r²SCAN+rVV10 with HSE06 band edges run on GeAsSe [Pnna], N on Se's site finished: emission width at 300 K (electron capture at charge 0) = 0.30 eV
r²SCAN with HSE06 band edges run on Ca2ZrO4 [Pbam], Ca on Zr's site (remark: further charges may be stable) finished: emission width at 300 K (electron capture at charge -1) = 0.59 eV
r²SCAN with HSE06 band edges run on Sr₄O(SeO₃)Se₂ [Pm], S replacing O (S_O), site 1b at 0.67 0.5 0.33 (remark: further charges may be stable) finished: emission width at 300 K (electron capture at charge +1) = 0.53 eV
r²SCAN with HSE06 band edges run on Zn2SnO4 [Cmmm], O vacancy, site 4j at 0 0.28 0.5 (remark: further charges may be stable) finished: emission width at 300 K (hole capture at charge 0) = 0.52 eV